Pb2CdSnTe4 (Cmme) / HSE06 (remark: doubtful: it includes the strain energy of another functional's geometry) / total-energy difference E − E(ordered I4/mmm): -9.741 meV/atom